ZnSn2F6 (P21/c) was studied in hybrid DFT (HSE06), where its ε∞ equals 2.53, its index of refraction equals 1.59, its birefringence δ equals 0.030, its reflectance in the transparent region below the gap equals 0.052 and its electronic contribution to the polarizability equals 13.3 Å³ per formula unit.
Within DFT (r2SCAN), Ir5Ga2Si (Pbam) is found to have a N(EF) of 0.29 per eV per atom.
RaMgPH (P3m1) was studied in DFT (r2SCAN), where its energy above the hull (EAH) equals 0.0 meV per atom, its E_coh equals 3.10 eV atom⁻¹, its mass density equals 5.12 g/cm³ and its spin-orbit-corrected formation energy per atom equals -0.874 eV atom⁻¹.
Within DFT (r2SCAN), the (100) facet of orthorhombic dicobalt phosphide is found to have a specific surface energy of 1.94 J/m2.
ScInW2O8 (P-3m1) (at 8 GPa) was studied in DFT (r2SCAN), where its lowest Γ-point phonon frequency excluding acoustic modes (imaginary reported as negative) equals -91.91 1/cm, its relative permittivity εr (electronic contribution, averaged over directions) equals 3.931, its static refractive index n(0) averaged over directions equals 1.983 and its extraordinary minus ordinary refractive index equals -0.131.
Lu2TiO5 (Cmcm) was studied in DFT (r2SCAN), where its mass density equals 7.154 g/cm³, its average nearest-neighbor distance equals 2.012 Å, its lattice constant a equals 4.001 Å, its b equals 10.75 Å, its unit cell dimension c equals 10.31 Å and its ⟨d⟩ from the Lu site to its 6 NNs equals 2.209 Å.
TiNiRhAl (F-43m) was studied in DFT (r2SCAN), where its formation energy from the elements equals -0.82 eV atom⁻¹.
Within DFT (r2SCAN), La3CuSnS7 (P63) (at 600 K) is found to have a frequency below which phonons contribute 50% of κL in 100 nm grains of 38 1/cm and a frequency below which phonons contribute 90% of κL in 100 nm grains of 91 1/cm.